RbLa9Ir4O24 (I4/m, no. 87) | HSE06 | largest absolute integrated magnetization in any Ir atomic sphere 0.87 μB | largest absolute integrated magnetization in any O atomic sphere 0.22 μB